- tetragonal CoPt4 in I4/mmm: r²SCAN unit cell volume (10 atoms) 145.3 Å³
- orthorhombic InAl2P2As in Imm2: PET-OMAD-S (machine-learned potential) unit cell volume (12 atoms) 273.4 Å³
- tetragonal zinc molybdate (ZnMoO4) in I-4: r²SCAN unit cell volume 298.6 Å³, number of formula units Z 2
- Ba2SrPbTi4O12 in Cm: PBE unit cell volume (40 atoms) 522.1 Å³
- tetragonal CoAl2 in I4/mmm: EAM (force field) (remark: doubtful: it relaxed to a cell whose proportions differ from the given one's by over 8%) unit cell volume 91.22 Å³, number of formula units Z 2
- AgSe2O5 in C2/c: PBE+D3 unit cell volume 501.4 Å³, number of formula units Z 4, volume per atom 15.67 Å³
- monoclinic MnPt4 in C2/m: r²SCAN unit cell volume (Z = 32) 2411 Å³, volume per atom 15.07 Å³
- pyroxene-type BiGaO3: PET-OMAD-S (machine-learned potential) unit cell volume 276.7 Å³, number of formula units Z 4
- tetragonal BaAuAgGe2 in I-4m2: PET-OMat-S (machine-learned potential) unit cell volume (10 atoms) 235.9 Å³
- orthorhombic In2TeO in Ama2: LDA unit cell volume (Z = 8) 765.0 Å³
- Rb2LaScS4 in P2/m: r2SCAN+D3(BJ)-ATM unit cell volume (8 atoms) 218.4 Å³
- tetragonal BaPdTe in I41md: r²SCAN unit cell volume (Z = 4) 355.2 Å³
- tetragonal IrRhSn4 in P4/mmm: SCAN unit cell volume 125.0 Å³, number of formula units Z 1
- triclinic C14H26CoO6 in P-1: r2SCAN+rVV10 unit cell volume (47 atoms) 382.6 Å³, volume per atom 8.140 Å³
- hexagonal Tm2PdSi3 in P6/mmm: r²SCAN unit cell volume (12 atoms) 224.5 Å³
- Au3VTe4 in P-43m: PBEsol unit cell volume (Z = 1) 233.5 Å³, volume per atom 29.19 Å³
- rhombohedral BaCaCuAl in R3m: HSE06 unit cell volume (hexagonal axes) 413.4 Å³, number of atoms in the cell 12, volume per atom 34.45 Å³
- trigonal MgGeNSb in P3m1: PBEsol unit cell volume (Z = 1) 81.88 Å³
- RuAl3 in R-3m: r²SCAN unit cell volume (hexagonal axes, 12 atoms) 180.4 Å³
- tetragonal CaBi2S4 in I422: PBEsol unit cell volume (Z = 2) 345.9 Å³
- Ge3Si2C in P3m1: GFN1-xTB (tight binding) unit cell volume (Z = 1) 119.3 Å³
- orthorhombic MgHfSe3 in Fddd: r2SCAN+rVV10 unit cell volume (80 atoms) 1898 Å³
- Tl3BO3 in P63/m: r²SCAN unit cell volume (Z = 2) 281.1 Å³
- orthorhombic ZGP (ZnGeP2) in C222: r²SCAN unit cell volume 158.9 Å³, number of formula units Z 2, volume per atom 19.86 Å³
- orthorhombic HfZrTi2O8 in C222: PBEsol unit cell volume 304.1 Å³, number of formula units Z 2
- rhombohedral HfWCSi in R3m: SevenNet-l3i5 (machine-learned potential) unit cell volume (hexagonal axes, Z = 3) 171.9 Å³, volume per atom 14.33 Å³
- NbAs in I41md: TPSS unit cell volume (Z = 4) 141.5 Å³
- hexagonal Nb5As6 in P63/mcm: r²SCAN unit cell volume 415.0 Å³, number of formula units Z 2
- monoclinic ZnFeInO4 in P21/c: r2SCAN+U unit cell volume (28 atoms) 332.9 Å³, volume per atom 11.89 Å³
- ScAlN2 in C2/m: MACE-MPA-0 (machine-learned potential) unit cell volume 241.0 Å³, number of formula units Z 6, volume per atom 10.04 Å³
- InSbS in C2/m: PET-OMat-S+D3(BJ) (machine-learned potential) unit cell volume 336.8 Å³, number of atoms in the cell 12, volume per atom 28.06 Å³
- cubic ordered Al0.25In0.75N in P-43m: r2SCAN+D4 unit cell volume 112.2 Å³, number of atoms in the cell 8, volume per atom 14.03 Å³